Compound	Space group	Method	ΔE relative to Pmma [meV per atom]
FeMn	Pm-3m	MACE-MPA-0 (machine-learned potential)	75.02